monoclinic Ca₈Sr₄Ba in C2/m by DFT-r2SCAN => shear elastic modulus 6.5 GPa, Young's modulus 16.9 GPa, Poisson's ratio σ 0.30, ρ_calc 2.12 g/cm³, hydrostatic bulk modulus 14.4 GPa, A_U 3.4